DFT results

* Ta<sub>2</sub>ZrScC<sub>4</sub> (space group I4/mmm, tetragonal): r2SCAN interband ε2 (3 eV) 12, interband ε2 (5 eV) 11